Formula	Symmetry	Case	Method	Remark	Result
NiPS	P3m1, no. 156	-	MS2	-	density of states within about 0.2 eV of the Fermi energy 0.342 states/eV per atom; Fermi velocity averaged over the Fermi surface 6.704 10⁵ m/s
NbFe3B2	Cmmm, no. 65	-	r²SCAN	-	calculated Eg 0.0 eV
Gd2Ge2O7	P41212	at 600 K	r²SCAN	-	grain-interior phonon thermal conductivity parallel to a at 100 nm grain size 1.5 W/(m·K); intragranular κ_lat along the b axis (grain size 100 nm) 1.5 W/(m·K); intragrain lattice thermal conductivity along c for a grain size of 100 nm 1.9 W/(m·K)
Ti2NbGa3	Cmmm, no. 65	-	r²SCAN	-	occupation n_3d per Ti atom 2.9; EF-referenced center of mass of the occupied Ti 3d partial DOS -1.63 eV; occupation n_4d per Nb atom 4.4; EF-referenced center of mass of the occupied Nb 4d partial DOS -2.29 eV; occupation n_4s per Ga atom 1.0; EF-referenced center of mass of the occupied Ga 4s partial DOS -7.20 eV
La3N2Cl	P63/mmc, no. 194	-	r²SCAN	-	reflectance (λ = 450 nm) 15 %; reflectance (λ = 550 nm) 9 %; reflectance (λ = 633 nm) 39 %; reflectance (λ = 650 nm) 44 %
Sr11In7	Fm-3m	(100) surface, ending in In over 4 In	r²SCAN	-	vacuum work function 3.3 eV
SrCaCu(PO4)2	P-1, no. 2	(01-1)-oriented surface, top layer O, then O and CuO2, from the bulk band edges	HSE	-	CBM depth below vacuum 3.3 eV
SiH on HfNBr	-	-	r²SCAN+rVV10 with HSE06 band edges	this method failed a lab check: barrier for holes	VBM of HfNBr relative to SiH -1.440 eV
Ca6Ge2ON	Fm-3m	-	r²SCAN	-	C_abs/V of a small sphere in water (400–700 nm) 7.0 μm²/μm³; C_abs/V of a small sphere in water (700–1350 nm) 11 μm²/μm³
Rb2Rh(NO3)5·H2O	P-1	-	r²SCAN	-	H–O nearest-neighbor distance 0.98 Å; N–O nearest-neighbor distance 1.22 Å; Rh–O nearest-neighbor distance 2.01 Å; Rb–O nearest-neighbor distance 2.86 Å
Cs2ScInI6	Fm-3m, no. 225	-	r²SCAN+rVV10	-	energy above the convex hull 46 meV per atom; E_coh per atom 3.10 eV per atom; calculated density 4.34 g/cc; spin-orbit-corrected formation energy per atom -1.369 eV per atom
LiSrCa4BiS2F10	I4mm	-	r²SCAN+rVV10	-	formation energy per atom -3.6 eV per atom